* K₃FeAs₂ [Ibam, No. 72]: HSE06 hybrid DFT computed Eg 1.24 eV
* CaLu₀.₇₅Al₁.₂₅O₄ [Pnma, No. 62], random solid solution: HSE06 hybrid DFT computed Eg 5.76 eV